Computed values

## ScTaO4 [Pmn21]
SevenNet-l3i5 (machine-learned potential) results
conventional cell volume: 238.9 Å³
number of atoms in the cell: 12
volume per atom: 19.91 Å³

## rhombohedral diarsenic tritelluride
r2SCAN+D3(BJ) results
unit-cell volume (hexagonal axes, Z = 3): 420.6 Å³